First-principles data

BaCaTa2O7 (space group Immm), n-type conduction
functional: r2SCAN with spin–orbit coupling
Seebeck coefficient at 300 K (doping 1e+18 per cm³): -503 μV/K
Seebeck coefficient at 300 K (doping 1e+19 per cm³): -306 μV/K
Seebeck coefficient at 300 K (doping 1e+20 per cm³): -126 μV/K
Seebeck coefficient at 300 K (doping 1e+21 per cm³): -24 μV/K

Pt2NiSn (space group I4/mmm)
functional: r2SCAN
electrons per atom (filled shells, Sn 5p): 2.8
band centre from the Fermi level (filled shells, Sn 5p): -4.96 eV

DyLuCu2O2Se2 (space group P4mm)
functional: r2SCAN
formation energy: -2.17 eV/atom

RbNa3Li12Si4O16 (space group I4/m)
functional: r2SCAN
elastic constant (C16): 0.1 GPa

SnCd5Se5Te (space group P2/m), external pressure of 3 GPa
functional: HSE06
density of states within about 0.4 eV of the Fermi level: 0.082 states/eV per atom

FeSiB (space group Cmcm)
functional: r2SCAN
net magnetic moment: 0.83 μB/atom

MgTi2W (space group P4/mmm)
functional: r2SCAN
absorption of a small sphere in water (400 to 700 nm): 13 μm²/μm³
absorption of a small sphere in water (700 to 1350 nm): 4.2 μm²/μm³

K3Ce2MgS6 (space group C2/m)
functional: r2SCAN+rVV10
volume: 25.8 Å³/atom

HfNbFe2 (space group Fm-3m)
functional: r2SCAN
interband ε2 (0.5 eV): 70
interband ε2 (0.75 eV): 46
interband ε2 (1 eV): 31
interband ε2 (1.25 eV): 29
interband ε2 (1.5 eV): 27
interband ε2 (2 eV): 29

Sc3Mg2Cu (space group P4/mmm)
functional: r2SCAN
colour CIELAB (L*): 79
colour CIELAB (a*): 0.00
colour CIELAB (b*): 7
colour CIELAB (C*): 7

PtN2 (space group Pa-3)
functional: r2SCAN
volume: 9.3 Å³/atom

ScFeIn2 (space group Cmcm)
functional: r2SCAN
field gradient Vzz (Sc): 2.28 ×10²¹ V/m²
field gradient's asymmetry (Sc): 0.64
quadrupole coupling size (Sc): 12.1 MHz
highest NQR line (Sc): 2.49 MHz
field gradient Vzz (Fe): 4.93 ×10²¹ V/m²
field gradient's asymmetry (Fe): 0.77

Cd4Te3Se (space group Pmm2)
functional: r2SCAN+rVV10
highest phonon frequency: 188 cm-1
highest longitudinal phonon frequency at gamma: 188 cm-1
mean phonon frequency: 106 cm-1
Debye temperature of the mean phonon frequency: 204 K
widest phonon gap: 0 cm-1
zero point energy: 19.7 meV/atom

Sr2FeTaO6 (space group P2_1/c)
functional: r2SCAN+U and HSE06
electronic permittivity: 4.51
ionic permittivity: 33.4
refractive index: 2.12
birefringence: 0.010
reflectance below the gap: 0.129
electronic polarisability: 16.1 Å³ per formula unit

Sr9CaSi6 (space group I4/m)
functional: r2SCAN
absorption of a small sphere in water (400 to 700 nm): 14 μm²/μm³
absorption of a small sphere in water (700 to 1350 nm): 3.7 μm²/μm³

Mg8In3Sn2 (space group Cmmm)
functional: r2SCAN
nearest neighbours (Mg–Sn): 2.90 Å
nearest neighbours (Mg–In): 2.96 Å